First-principles data

Compound & Symmetry & System & experiment & Functional & Remark & Result \\
\hline
CsHgBr3 & P3121 & - & - & r2SCAN+rVV10 & - & hull distance 0.0 meV atom⁻¹; atomization energy per atom 2.38 eV atom⁻¹; theoretical density 5.30 g/cm3; E$_{form}$ (SOC) -1.183 eV atom⁻¹ \\
Ra2MnTaO6 & I4/mmm & - & - & r2SCAN+U & - & hull distance 29 meV atom⁻¹; theoretical density 9.20 g/cm3; E$_{form}$ (SOC) -2.967 eV atom⁻¹ \\
K$_{2}$AlH$_{5}$ & P4/mmm & Pb on the Al site (PbAl), 1 in 4 & - & optB88-vdW & doubtful: the moment doesn't fit the electron count, so bands are partly filled on this k-mesh & theoretical widest band gap in the vicinity of the Fermi level 0.827 eV; theoretical highest occupied to lowest unoccupied eigenvalue gap 0.000 eV \\
zinc titanium nitride & I$\bar{4}$2d & (101) slab, top layer half a plane of N, then Zn & - & DFT-r2SCAN & - & surface energy γ 2.4 J/m² \\
TiMn$_{2}$Al$_{5}$ & I4/mmm & - & - & DFT-r2SCAN & - & real part of the dielectric function at 633 nm 3.2; ε$_{2}$ at 633 nm 26 \\
silver orthoarsenate & C2/c & - & Ag3AsO4 (P-43n): density 6.657 g/cm³ & DFT-r2SCAN & - & shear modulus G 13.7 GPa; E-modulus 38.8 GPa; lateral contraction ratio ν 0.41; theoretical density 6.54 g/cm3; bulk modulus B 66.5 GPa; A$_{U}$ 1.3 \\
HgZn$_{2}$S$_{3}$ & Cmc2$_{1}$ & - & - & r2SCAN+rVV10 & - & shear modulus G 26 GPa; E-modulus 71 GPa \\
Ge2H2Cl4 & P21/c & - & - & HSE06+BSE & - & E$_{b}$ (lowest direct exciton) 1.606 eV; excitation energy of the lowest-lying bright excitonic state 3.833 eV; refractive index at λ = 589 nm from the Bethe–Salpeter equation 1.911 \\